Task: estimate the r²SCAN+rVV10 result for F1 In1 O3 Te1 in #14.
Answer: rms displacement u_rms of O along [100] at T = 298 K 0.122 Å, RMS atomic displacement (O, b axis, 298 K) 0.098 Å, root-mean-square displacement of oxygen along the c axis at 298 K 0.096 Å, rms displacement u_rms of F along [100] at T = 298 K 0.102 Å, RMS atomic displacement (F, b axis, 298 K) 0.126 Å and root-mean-square displacement of fluorine along the c axis at 298 K 0.158 Å

In the lab, undoped MgSiO3 (enstatite, Pbca) shows a band gap of 8.8 eV (300 K, normal-incidence specular reflectance).
Q: What does mBEEF give for a Pt dopant on a Mg site in orthorhombic MgSiO3 perovskite (on 1 of 8 sublattice sites) (remark: doubtful)?
A: The calculated widest band gap in the vicinity of the Fermi level is 2.031 eV.

Q: What does r2SCAN give for Cu1 F8 Na5 in #65?
A: The zz component of the Cu electric-field-gradient tensor in its principal axis system is 2.49 ×10²¹ V/m², the (V_xx − V_yy)/V_zz at the Cu site is 0.13, the Cu quadrupolar coupling constant C_Q (absolute value) is 13.3 MHz and the highest NQR transition frequency for Cu is 6.65 MHz.

Q: What does r2SCAN give for Ag7 Ba2 Ga2 in #12?
A: The interband part of Im ε(ω) at a photon energy of 0.5 eV is 79, the interband part of Im ε(ω) at a photon energy of 0.75 eV is 67, the interband part of Im ε(ω) at a photon energy of 1 eV is 42, the interband part of Im ε(ω) at a photon energy of 1.25 eV is 30, the interband part of Im ε(ω) at a photon energy of 1.5 eV is 22 and the interband part of Im ε(ω) at a photon energy of 2 eV is 13.

Q: What does r²SCAN+U give for Fe2 Ni1 O9 Sr3 in #164?
A: The average Bader charge of Sr is 1.63 e, the average Bader charge of Ni is 1.48 e, the average Bader charge of Fe is 1.97 e and the average Bader charge of O is -1.15 e.

Q: What does r2SCAN give for H2 Hf1 Se1 in #160?
A: The stiffness matrix element C11 is 244 GPa, the stiffness matrix element C12 is 70.3 GPa, the stiffness matrix element C13 is 39.1 GPa, the stiffness matrix element C33 is 240 GPa, the stiffness matrix element C44 is 58.1 GPa and the stiffness matrix element C14 is 11.6 GPa.

Task: estimate the r2SCAN result for O7 Tc1 Y3 in #20.
Answer: Néel point 41 K and velocity of the slowest spin waves 4.4 km/s

Q: What does r²SCAN + spin-orbit coupling give for holes in the valence band of Cr2 O8 Pb1 Tl2 in #166?
A: The Seebeck coefficient S at T = 600 K and doping concentration 1e+18 cm⁻³ is 772 μV/K, the Seebeck coefficient S at T = 600 K and doping concentration 1e+19 cm⁻³ is 574 μV/K, the Seebeck coefficient S at T = 600 K and doping concentration 1e+20 cm⁻³ is 375 μV/K and the Seebeck coefficient S at T = 600 K and doping concentration 1e+21 cm⁻³ is 176 μV/K.

Q: What does r²SCAN+rVV10 with HSE06 band edges give for a La dopant on a Ba site in Ba5 Sn1 Te6 in #12 (2a position (0, 0, 0), optimal growth conditions for forming this defect)?
A: The defect formation energy with E_F halfway between the VBM and CBM is -0.19 eV.

Q: What does r2SCAN give for Ca6 Rh2 Sn1 in #71?
A: The Rh–Rh nearest-neighbor distance is 2.58 Å, the shortest Ca–Rh distance is 2.90 Å and the shortest Ca–Sn distance is 3.23 Å.

Task: estimate the r2SCAN result for Ra2 Sn1 in #225.
Answer: energy above hull (E_hull) 32 meV per atom, crystal binding energy relative to isolated atoms 2.66 eV per atom, mass density 5.85 g/cm^3 and spin-orbit-corrected formation energy per atom -0.601 eV per atom

Q: What does HSE06 give for Cd1 Fr2 H4 in #139 (+1.8% shear, axes [001] and [110])?
A: The mean nearest-neighbor separation is 2.354 Å, the d_min(H–first shell) is 1.927 Å and the distance from hydrogen to the furthest atom in its first coordination sphere is 2.242 Å.

Q: What does PBEsol give for S substituting for P (site 1 of 2) in Sc4P3Te in P63/mmc (1 in 18)?
A: The DOS near E_F (about ±0.4 eV) is 0.287 states/eV per atom.

Task: estimate the r²SCAN+rVV10 result for Au3 F18 Sb2 in #14.
Answer: largest sphere-integrated spin magnetic moment 0.56 μB, average spin splitting within 1 eV below the valence band maximum 0.003 eV, mean spin-splitting energy over the first 1 eV of the unoccupied bands 0.006 eV and altermagnetic stabilisation energy, min E_other − min E_AM 0.0 meV per magnetic atom

Task: estimate the r²SCAN+U result for Rb4CuGe2O7 in P-1.
Answer: mean Cu spin moment together with the spin it induces in its surroundings 1 μB

Q: What does r2SCAN give for B1 Se3 Y1 in #14?
A: The hole effective mass at 2 degrees from the crystallographic c direction is 0.77 m_0, the hole effective mass along the b axis is 1.0 m_0 and the hole effective mass at 2° from the normal to the bc plane is 6.9 m_0.